[PET-OMat-S (machine-learned potential)] Mg3ZnAl3Ge2 in P-62m: unit cell volume = 165.2 Å³, number of formula units Z = 1
[PBEsol] CoIrGe2 in Pmn21: volume of the unit cell = 113.9 Å³, number of atoms in the cell = 8
[PBEsol] ZrTiTa4Mo6 in C2/m: cell volume = 393.3 Å³, number of atoms in the cell = 24, volume per atom = 16.39 Å³
[PET-OMAD-S (machine-learned potential)] Ti4MoIr3 in I4/mmm: unit-cell volume = 234.3 Å³, number of formula units Z = 2, volume per atom = 14.64 Å³